Calculated properties

Ir₂Ag₅ (C2/m, #12) by PET-OMAD-S (machine-learned potential) => conventional cell volume 223.6 Å³, number of formula units Z 2